Computed values

Within r2SCAN, the 193Ir Mössbauer spectrum of SrZrIr2Al [I-4m2] is found to have an Ir Mössbauer shift δ (w.r.t. Ir metal) of 2.07 mm/s.
Within r2SCAN, the 193Ir Mössbauer spectrum of ScIr2Si [Cmcm] is found to have an Ir Mössbauer shift δ (w.r.t. Ir metal) of 0.38 mm/s.